- C₂₀H₁₄MnO₁₀ [P1̄]: r2SCAN+rVV10 elastic tensor component C44 4.9 GPa, elastic tensor component C55 12.8 GPa, elastic tensor component C66 12.4 GPa, elastic tensor component C14 -2.4 GPa, elastic tensor component C15 -2.4 GPa, elastic tensor component C16 8.7 GPa
- KTlMnBr₄ [P2₁/m]: r2SCAN+U+rVV10 DOS effective mass md* of the conduction band 0.99 m0, conduction band effective density of states Nc at 300 K 2.5e+19 cm⁻³, E(next same-spin CB) − E(lowest CB) 0.17 eV, hole mass 11 m0, valence-band density-of-states effective mass 11 m0, 300 K effective density of valence-band states NV 8.7e+20 cm⁻³